Computed values

- Sc-V-Ru compound Sc₄VRu₅ (P4/mmm): r²SCAN bulk modulus 171 GPa